Calculated properties

PBE+D3(BJ) predicts that an ultrathin sheet of In4SSe3 (Pm) (N = 2 layers) has a cleavage energy of 0.30 J/m². r²SCAN+D3(BJ) gives a sheet of Mo2S3Te (Cm) (1 layer) a cleavage energy of 0.46 J/m². PET-OMAD-S+D3(BJ) (machine-learned potential) predicts that a sheet of InGaSe2 (Cm) (1 layer) has a cleavage energy of 0.47 J/m². PBE+D3(BJ) gives an ultrathin sheet of hafnium niobium sulfide (HfNbS4) (P2/m) (N = 4 layers) a cleavage energy of 0.54 J/m². rVV10 gives an ultrathin sheet of Fe2P2S3Se3 (Cm) (1-layer-thick film) a cleavage energy of 0.35 J/m². PBE+D3(BJ) predicts that an ultrathin sheet of 6R-I2Pb (R-3m) (N = 4 layers) has a cleavage energy of 0.20 J/m². PET-MAD-S 1.6+D3(BJ) (machine-learned potential) gives an ultrathin sheet of AsBrW (P63mc) (N = 3 layers) a cleavage energy of 0.47 J/m². PBE+D3(BJ) gives an ultrathin sheet of Sb2Se3 (Pnma) (1-layer-thick film) a cleavage energy of 0.55 J/m². PBE+D3(BJ) predicts that an ultrathin sheet of molybdenum rhenium sulfide (MoReS4) (Pmma) (1-layer-thick film) has a cleavage energy of 0.58 J/m². PET-OMAD-S+D3(BJ) (machine-learned potential) predicts that an ultrathin sheet of 2H β-GaSe (N = 2 layers) has a cleavage energy of 0.49 J/m². vdW-DF2 predicts that a sheet of r-BN (R3m) (1 layer) has a cleavage energy of 0.39 J/m². PET-OMat-S+D3(BJ) (machine-learned potential) gives an ultrathin sheet of S3SeW2 (Pmn21) (N = 2 layers) a cleavage energy of 0.56 J/m². r²SCAN+D3(BJ) predicts that a sheet of Sn2SSe2Te (Pm) (1 layer) has a cleavage energy of 0.28 J/m². MACE-MPA-0+D3(BJ) (machine-learned potential) predicts that a sheet of CdCl2 (R-3m) (1 layer) has a cleavage energy of 0.19 J/m². DFT (LDA) predicts that an ultrathin sheet of MoSSe (P63mc) (N = 4 layers) has a cleavage energy of 0.40 J/m². rVV10 predicts that a sheet of CrOCl (Pmmn) (2 layers) has a cleavage energy of 0.30 J/m².